Simulation summary

When AlGaNAs in Pmm2, orthorhombic (ordered Pmm2 structure with 67% unlike-atom pairs) is calculated with SCAN (remark: doubtful: it includes the strain energy of another functional's geometry), the energy relative to the Pmm2 ordering with 44% unlike pairs is -5.288 meV/atom.